First-principles data

Q: What does DFT (PBEsol) give for MnPb (P213)?
A: The volume of the conventional unit cell is 155.7 Å³ and the number of formula units Z is 4.

Q: What does CHGNet 0.3.0 (machine-learned potential) give for CoNi (Fd-3m)?
A: The volume of the conventional unit cell (Z = 16) is 346.2 Å³.